Computed values

Within DFT (r2SCAN), CaAg3 (R-3m) is found to have a Bader volume averaged over Ca sites of 15.4 Å³ and a Bader volume averaged over Ag sites of 23.2 Å³.
Sc7Hf (#225) was studied in DFT (r2SCAN), where its free-carrier plasma frequency equals 2.75 eV, its Fermi-surface rms average of v_F equals 2.20 ×10⁵ m/s, its ρλ equals 15.4 ×10⁻¹⁶ Ω m² and its current spin polarization equals -49 %.
ScRh3B2 (P6/mmm) (on the lattice of YRh3B2) was studied in DFT (PBEsol), where its density of states within about 0.2 eV of the Fermi energy equals 0.408 states/eV per atom, its Drude ħω_p (rms average over x, y and z) equals 4.691 eV, its in-plane Drude plasma frequency equals 2.706 eV, its c-axis unscreened plasma energy equals 7.166 eV, its (ρλ)_avg over directions equals 12.75 10⁻¹⁶ Ω m² and its basal-plane resistivity scaling figure of merit (ρ_0λ) equals 30.88 10⁻¹⁶ Ω m².
Within DFT (r2SCAN), Ir3PdGe4 (#6) is found to have a C44 of 76.4 GPa, a C55 of 87.4 GPa, a C66 of 86.4 GPa, a C15 of 2.9 GPa, a C25 of -0.2 GPa and a C35 of 4.6 GPa.
IrAuS4 (#10) was studied in hybrid DFT (HSE06), where its minimum first-shell coordination distance d_min of Ir equals 2.364 angstrom and its longest Ir bond length in the first coordination shell equals 2.366 angstrom.
PdBi2/Si(100) was studied in DFT (r2SCAN), where its interface energy equals 0.52 J m⁻².
Within r2SCAN shifted to the HSE06 gap, zircon-type ErAsO4 is found to have a long-wavelength refractive index of 1.79, an ε_inf of 3.21, an index of refraction at 589 nm of 1.81, a birefringence Δn at long wavelengths of 0.093, a birefringence (λ = 589 nm) of 0.097 and a constringence of 59.
Sc2ZnSi2 (#127) was studied in DFT (LDA), where its enthalpy of formation equals -0.75 eV/atom.